Calculated properties

When fcc hafnium is calculated with rSCAN, the cell volume V is 89.01 Å³ and the number of atoms in the cell is 4.
We ran PBE on In2Sc2GaAlN6 (space group Cm) and found that its cell volume (Z = 2) is 332.9 Å³ and its volume per atom is 13.87 Å³.
When MgGa2O4 (magnesium gallate) (space group Cmce) is calculated with MS1, the unit cell volume (Z = 4) is 307.6 Å³ and the volume per atom is 10.99 Å³.
When TlBiSe2 (space group R-3m) is calculated with PET-OMat-S (machine-learned potential), the volume of the conventional unit cell (hexagonal axes, Z = 3) is 368.6 Å³ and the volume per atom is 30.72 Å³.
We ran PBEsol on Pd3Nb2Se8 (space group Pbam) and found that its unit cell volume is 576.4 Å³ and its number of formula units Z is 2.
We ran LDA on rutile NiF2 (space group P42/mnm) and found that its cell volume is 62.18 Å³, its number of formula units Z is 2 and its volume per atom is 10.36 Å³.
When Zn7Al (space group Fm-3m) is calculated with r2SCAN+SOC, the unit cell volume is 467.2 Å³ and the number of atoms in the cell is 32.
We ran r²SCAN on RbBaPuO4 (space group I4mm) and found that its unit cell volume is 259.4 Å³ and its number of atoms in the cell is 14.